DFT results

Within r²SCAN, Fe5CoGa2 [Pbam] is found to have a mass per unit volume of 8.21 g/cm³, an E_hull (compound itself excluded from the hull) of 24 meV/atom, a cohesive energy (E_coh) of 4.35 eV/atom and an electronic density of states at the Fermi level N(EF) of 0.37 per eV per atom.

Within r²SCAN, tetragonal Ga5Rh6 [I4/mmm] is found to have a mass per unit volume of 10.73 g/cm³, an E_hull (compound itself excluded from the hull) of 2 meV/atom, a cohesive energy (E_coh) of 4.92 eV/atom and an electronic density of states at the Fermi level N(EF) of 0.40 per eV per atom.

non-crystalline Sn0.45Zn0.23Ge0.21Si0.11O1.77 was studied in r2SCAN+rVV10 (remark: a learned potential made the glass), where its mass density ρm equals 5.325 g/cm³, its modulus of elasticity equals 94.911 GPa, its average cation CN equals 4.939, its mean nearest-neighbour bond distance equals 1.955 Å and its formation energy relative to the pure elements equals -1.839 eV/atom.

Within r2SCAN+U, rutile SnO2 [P42/mnm] is found to have a mass per unit volume of 6.90 g/cm³ and an E_hull (compound itself excluded from the hull) of -544 meV/atom. Experimentally, SnO2 (P42/mnm) has a density of 6950 kg/m³ (tetragonal, 293 K).

Within r²SCAN, orthorhombic MoTa [Cmmm] is found to have a mass per unit volume of 13.77 g/cm³, an E_hull (compound itself excluded from the hull) of 94 meV/atom, a cohesive energy (E_coh) of 6.90 eV/atom and an electronic density of states at the Fermi level N(EF) of 0.70 per eV per atom.

non-crystalline Ge23Sb37Te40 was studied in r2SCAN+rVV10 (remark: a learned potential made the glass), where its mass density ρm equals 5.802 g/cm³, its modulus of elasticity equals 26.925 GPa, its average number of nearest neighbors per atom equals 2.938, its mean nearest-neighbour bond distance equals 2.785 Å and its formation energy relative to the pure elements equals 0.068 eV/atom.

non-crystalline Sn0.6Mg0.24Ge0.16O1.76 was studied in r2SCAN+rVV10 (remark: a learned potential made the glass), where its dens. equals 5.67 g/cm³.

Mn3ZrN3 [P63/mmc] was studied in r²SCAN, where its mass per unit volume equals 6.00 g/cm³, its cohesive energy (E_coh) equals 5.08 eV/atom and its electronic density of states at the Fermi level N(EF) equals 0.25 per eV per atom.